{"compound": "Ba3Zn2NiO6", "space_group": "C2", "method": "DFT-HSE06", "magnetic moment [μ_B/atom]": 0.2}
{"compound": "NaFe3Cl9", "space_group": "Cc", "method": "r2SCAN+U+rVV10", "magnetic moment [μ_B/atom]": 0.0}
{"compound": "CoNi7", "space_group": "Fm-3m", "method": "DFT-r2SCAN", "magnetic moment [μ_B/atom]": 0.9}
{"compound": "Pt7Ni", "space_group": "Fm-3m", "method": "optB86b-vdW", "magnetic moment [μ_B/atom]": 0.2}